DFT results

According to PBEsol+D3(BJ), BSe (R-3m) has a lowest zone-center optical phonon frequency (negative if imaginary) of 126.4 cm-1.